Calculated properties

At the SOGGA level, ordered PbS0.8Te0.2 [R-3m, no. 166] ((11-20)-plane biaxial strain: +2%) shows a calculated E_g of 0.27 eV.
According to r2SCAN+U, Sr5Fe4MoO15 [C2/m] has a magnetization of 0.31 T.
At the DFT (LDA) level, the neutral H vacancy (1-fold site) in K3MnH5 [I4/mcm, no. 140] (36-atom supercell, referenced to the pure elements) (remark: not the ground state; doubtful: it includes the strain energy of another functional's geometry) shows an E_form of 1.15 eV.
At the DFT (r2SCAN) level, Ba2Ca3Au2 [C2/m, no. 12] shows a calculated band gap with SOC of 0.00 eV.
According to HSE06 + spin-orbit coupling, BiInTe [Pnma] has an intrinsic c-axis conductivity normalised by the relaxation time τ at 300 K of 0.00041 ×10¹⁸ per Ω m s, an intrinsic c-axis conductivity normalised by the relaxation time τ at 600 K of 0.037 ×10¹⁸ per Ω m s and an intrinsic c-axis conductivity normalised by the relaxation time τ at 900 K of 0.23 ×10¹⁸ per Ω m s.
According to DFT (r2SCAN), Fe4Pd2Pt3 [C2/m, no. 12] has a magnetization of 1.34 T and a spin polarisation P(E_F) of -66 %.
According to r2SCAN+U+rVV10, RbNa2MnBr6 [P1, no. 1] has an EFG V_zz (Rb) of -1.79 ×10²¹ V/m², an electric field gradient asymmetry η at the rubidium nucleus of 0.55, a magnitude of C_Q(Rb) of 5.77 MHz, a highest ν_NQR(Rb) of 3.03 MHz, an EFG V_zz (Mn) of -1.98 ×10²¹ V/m² and an electric field gradient asymmetry η at the manganese nucleus of 0.95.
At the hybrid DFT (HSE06) level, Ca2Al5F19 [C2/m] shows a calculated E_g of 9.35 eV.
At the DFT (r2SCAN) level, BaIrCuZn [R3m, no. 160] shows an unscreened Drude plasma energy of 4.16 eV, a lowest principal unscreened plasma frequency of 2.38 eV, a lowest plasmon energy ħω_pl of 9.43 eV, a localised surface plasmon Q factor (−ε_1/ε_2) for 633 nm light of 0.08, a solar-weighted absorptance of an optically thick sample of 46 % and a T_vis of a 10 nm film of 30 %.
At the DFT (r2SCAN) level, Ag4GeO4 (silver orthogermanate) [P-1, no. 2] shows an energy offset between the first and second valence bands of 0.05 eV.
At the DFT (r2SCAN) level, Ti2Co2RhIrSi2 [P-4m2, no. 115] shows a σ_abs/V for a small spherical nanoparticle in water at λ = 400–700 nm of 5.3 μm²/μm³ and a σ_abs/V for a small spherical nanoparticle in water at λ = 700–1350 nm of 1.7 μm²/μm³.
According to hybrid DFT (HSE06), Au on Si's site in diamond cubic Si [Fd-3m] (remark: at or just beyond a band edge in HSE06) has a (+/2+) double donor level above the valence band of -0.08 eV, a (+/2+) double donor level below the conduction band of 1.23 eV, a (2−/−) double acceptor level above the valence band of 1.18 eV and a (2−/−) double acceptor level below the conduction band of -0.04 eV.